Computed values

| compound | space group | theory | remark | result |
|---|---|---|---|---|
| tetragonal Bi2 Cl1 O4 Sc1 | P4/mmm, No. 123 | r2SCAN+rVV10 | - | unit-cell volume 123.9 Å³; number of atoms in the cell 8 |
| α-Mg2V2O7 | P2_1/c, No. 14 | r2SCAN+D3(BJ)-ATM | - | unit-cell volume 509.8 Å³; number of atoms in the cell 44 |
| orthorhombic Rh1 Ru1 V2 | Amm2, No. 38 | DFT (r2SCAN) | - | unit-cell volume (Z = 4) 215.4 Å³ |
| tetragonal B2 Ta3 | P4/mbm, No. 127 | DFT (r2SCAN) | - | unit-cell volume (10 atoms) 125.7 Å³; volume per atom 12.57 Å³ |
| orthorhombic In1 Pd5 Y12 | Immm, No. 71 | DFT (r2SCAN) | - | unit-cell volume 953.6 Å³; number of formula units Z 2 |
| monoclinic N5 O1 Zr6 | C2/m, No. 12 | MACE-MPA-0 (machine-learned potential) | - | unit-cell volume (Z = 2) 296.5 Å³ |
| W3MoSTe7 | Pm | PBE+D3(BJ) | - | unit-cell volume (12 atoms) 282.9 Å³ |
| Ta2O5 | Pmm2 | DFT-PBE | - | unit-cell volume 175.0 Å³; number of formula units Z 2 |
| orthorhombic Be1 O3 Si1 | C222, No. 21 | DFT (r2SCAN) | - | unit-cell volume 181.4 Å³; number of formula units Z 4 |
| monoclinic Ac2 Ce3 La1 N6 | C2/m, No. 12 | DFT (r2SCAN) | - | unit-cell volume 433.4 Å³; number of formula units Z 2; volume per atom 18.06 Å³ |
| trigonal Ga2 Mn1 Pt3 | P-3m1, No. 164 | DFT (r2SCAN) | not the ground state | unit-cell volume (6 atoms) 89.89 Å³ |
| monoclinic Pt1 Re1 Se4 | P2/m, No. 10 | vdW-DF2 | doubtful: it relaxed to a cell whose proportions differ from the given one's by over 8% | unit-cell volume 147.7 Å³; number of atoms in the cell 6 |
| monoclinic Hf1 Mg1 O8 Ta2 | P2, No. 3 | DFT-PBE | - | unit-cell volume 142.1 Å³; number of atoms in the cell 12 |
| tetragonal Pt1 Y2 Zn1 | P4/mmm, No. 123 | r2SCAN+rVV10 | - | unit-cell volume (4 atoms) 86.37 Å³ |
| orthorhombic Hf1 Ir2 Sc3 | Fmm2, No. 42 | DFT-PBEsol | - | unit-cell volume 468.9 Å³; number of atoms in the cell 24; volume per atom 19.54 Å³ |
| rhombohedral B8 Cr3 Mn1 | R-3m, No. 166 | DFT (r2SCAN) | - | unit-cell volume (hexagonal axes, 72 atoms) 562.3 Å³ |